First-principles data

Pb3As2O8 [R-3m, No. 166]
functional: r²SCAN
theoretical band-gap energy: 3.52 eV

IrV [Cmcm, No. 63]
functional: r²SCAN
unscreened Drude plasma frequency ħω_p: 1.86 eV
lowest principal unscreened plasma frequency: 1.43 eV
energy of the lowest plasmon mode: 14.11 eV
opaque-surface solar absorptance α_sol: 37 %
luminous transmittance of a 10 nm thick film: 8 %
bandwidth of hyperbolic dispersion: 0.00 eV

NbLaPO [P4/nmm, No. 129]
functional: GGA-PBEsol
formation enthalpy: -2.04 eV/atom

TiW [Pmmn], (011) surface, ending in TiW over TiW
functional: r²SCAN
mean of the two principal surface stresses (tension positive): 2.8 N/m

SrPd4Ag8 [I4/mmm]
functional: r²SCAN
absorption cross section per unit volume of a small sphere in water from 400 to 700 nm: 26 μm²/μm³
absorption cross section per unit volume of a small sphere in water from 700 to 1350 nm: 5.5 μm²/μm³

HfPt2Ag [P4/mmm]
functional: r²SCAN
V/N: 17.0 Å³/atom

PtNbSi(010) surface [Pnma, No. 62], 9.5 Å slab
functional: PBEsol+DMFT
long-time d-shell moment in the paramagnet (maximum over sites): 0.306 Bohr magnetons
largest equal-time local magnetic moment of any d shell: 1.775 Bohr magnetons
mass enhancement factor: 1.133

VSi2O6 [C2/c, No. 15]
functional: r2SCAN+U
electron effective mass mn* (density of states): 9.1 m₀
effective density of states at the conduction band edge at 300 K: 6.9e+20 cm⁻³
splitting between the lowest CB and the next like-spin CB: 0.00 eV
spin splitting between the conduction band edges: 0.82 eV
effective mass (holes): 9.3 m₀
hole DOS effective mass: 9.4 m₀